Calculated properties

Formula; Space group; Functional; Temperature derivative of thermal pressure in the a direction at 300 K [MPa/K]; Temperature derivative of thermal pressure in the b direction at 300 K [MPa/K]; ∂Pc/∂T at constant strain at 300 K [MPa/K]
BPd2; #58; r2SCAN meta-GGA; 5.4; 5.3; 4.5
Fe2Si; P-3m1; r2SCAN meta-GGA; 7.3; 7.3; 7.6
Bi2Ca4O9; #165; r2SCAN meta-GGA; 2.8; 2.8; 2.5
As4CdIn2Sn; #121; r2SCAN+rVV10; 0.86; 0.86; 0.85